When the (1 1 2) surface of SrZnIn3 (I4mm) is calculated with RPBE (remark: on the Zn side of (112), N next to Sr and Zn, H to In, Sr and Zn), the energy of NH3's fragments side by side in RPBE is 0.05 eV.